DFT results

hybrid DFT (HSE06) gives Mn2Y2O5 (Pnnm) a unit-cell volume (18 atoms) of 245.0 Å³ and a volume per atom of 13.61 Å³.
DFT (PBEsol) predicts that TaRh2Al (I4/mmm) has a volume of the unit cell of 116.4 Å³, a number of atoms in the cell of 8 and a volume per atom of 14.55 Å³.
DFT (r2SCAN) predicts that CoTmSi2 (Cmcm) has a cell volume V of 249.8 Å³, a number of formula units Z of 4 and a volume per atom of 15.61 Å³.
DFT (r2SCAN) predicts that V17Fe3Sb16 (P2) has a cell volume V (Z = 1) of 719.3 Å³ and a volume per atom of 19.98 Å³.